First-principles data

Calculations on TiRh [Cmcm, No. 63] with r2SCAN yield a distance between the nearest titanium and rhodium atoms of 2.51 Å.
With r2SCAN, we obtain for Rb2Pb(OH)6 [R-3, No. 148] a distance between the nearest oxygen and hydrogen atoms of 0.98 Å, a distance between the nearest lead and oxygen atoms of 2.19 Å and a distance between the nearest rubidium and oxygen atoms of 2.90 Å.
With r2SCAN, we obtain for double perovskite Ba2CaIrO6 a distance between the nearest iridium and oxygen atoms of 1.93 Å, a distance between the nearest calcium and oxygen atoms of 2.26 Å and a distance between the nearest barium and oxygen atoms of 2.96 Å.
With r2SCAN, we obtain for Sr2Ag2IrO6 [C2/m, No. 12] a distance between the nearest iridium and oxygen atoms of 1.89 Å, a distance between the nearest silver and oxygen atoms of 2.07 Å and a distance between the nearest strontium and oxygen atoms of 2.49 Å.
With r²SCAN+rVV10, we obtain for Ba2TiAs2 [Ibam, No. 72] a distance between the nearest titanium and arsenic atoms of 2.56 Å and a distance between the nearest barium and arsenic atoms of 3.34 Å.
With r²SCAN+rVV10, we obtain for Tl3PrSm2Se6 [C2/m] a distance between the nearest samarium and selenium atoms of 2.92 Å, a distance between the nearest praseodymium and selenium atoms of 2.97 Å and a distance between the nearest thallium and selenium atoms of 3.28 Å.
With r2SCAN, we obtain for CaMgSc4S8 [R3m] a distance between the nearest scandium and sulfur atoms of 2.48 Å, a distance between the nearest magnesium and sulfur atoms of 2.56 Å and a distance between the nearest calcium and sulfur atoms of 2.61 Å.
Calculations on Ca3La2Pt4 [P21/c] with r2SCAN yield a smallest platinum–platinum separation d_min of 2.76 Å, a distance between the nearest calcium and platinum atoms of 2.92 Å and a distance between the nearest lanthanum and platinum atoms of 3.00 Å.
With r2SCAN, we obtain for YMg3Ni [P21/m] a distance between the nearest magnesium and nickel atoms of 2.68 Å and a distance between the nearest yttrium and nickel atoms of 2.75 Å.
Calculations on MoTeS [R3m, No. 160] with r²SCAN+rVV10 yield a distance between the nearest molybdenum and sulfur atoms of 2.43 Å and a distance between the nearest molybdenum and tellurium atoms of 2.71 Å.
With r2SCAN, we obtain for LaFe2Al [Pmma, No. 51] a smallest iron–iron separation d_min of 2.47 Å, a distance between the nearest iron and aluminum atoms of 2.56 Å and a distance between the nearest lanthanum and iron atoms of 2.98 Å.
With r2SCAN, we obtain for Ti6WRu5 [Immm] a distance between the nearest titanium and ruthenium atoms of 2.65 Å and a distance between the nearest titanium and tungsten atoms of 2.67 Å.